Computed values

HSE predicts that the (0 1 0) face of S2SnSr [Cm] (11.7 Å film) has a surface ionisation energy of 4.2 eV.

r2SCAN+rVV10 gives I-42d CaGeN2(110) with a Fm-3m Li2S(111) overlayer a work of separation W_sep of 0.804 J/m^2, a minimum distance across the interface d_min of 1.95 Å and an interface dipole of -0.222 eV.

GGA-PBEsol predicts that AlB2-type B2Mg [P6/mmm] has a bulk resistivity at room temperature of 6 μΩ cm. As measured, it has a resistivity of 10 μΩ cm (AlB2 type, 300 K, clean sample).

r²SCAN gives the (11-20) face of Nb2Ta7 [P-3m1] (terminated by Nb2Ta7 over Nb2Ta7) a change in distance of the outermost Ta atoms from the slab midplane on relaxation of -0.12 Å and a change in distance of the outermost Nb atoms from the slab midplane on relaxation of -0.09 Å.